First-principles data

crystal, space group, case, theory, remark, result
GaCuTeSe, "Cc, #9", magnesium incorporated on the copper sublattice, r²SCAN+rVV10 with HSE06 band edges, -, (+/0) level relative to the valence band maximum 1.35 eV; (+/0) level's depth below the conduction band minimum 0.01 eV
aluminum nitride (AlN), -, complex of boron incorporated on the aluminum sublattice and beryllium incorporated on the aluminum sublattice, r²SCAN, the host may rearrange around B_Al–Be_Al(+1), (+/0) level relative to the valence band maximum -0.17 eV